DFT results

r²SCAN gives Sc2CO [C2/c] a solar absorptance α_s (opaque) of 66 %, a VLT (10 nm film) of 46 %, a hyperbolic window width of 0.00 eV and a mean imaginary part of the interband dielectric function from 800 to 2500 nm of 8.7.
r2SCAN+rVV10 predicts that Ta2Se3 [C2/m] has a solar absorptance α_s (opaque) of 62 %, a VLT (10 nm film) of 42 %, a hyperbolic window width of 0.00 eV and a mean imaginary part of the interband dielectric function from 800 to 2500 nm of 15.
r²SCAN predicts that YCuPH [P4/nmm] has a solar absorptance α_s (opaque) of 56 %, a VLT (10 nm film) of 29 %, a hyperbolic window width of 0.00 eV and a mean imaginary part of the interband dielectric function from 800 to 2500 nm of 8.6.
r2SCAN+rVV10 predicts that half-Heusler lanthanum platinum bismuthide has a solar absorptance α_s (opaque) of 51 %, a VLT (10 nm film) of 24 % and a mean imaginary part of the interband dielectric function from 800 to 2500 nm of 11.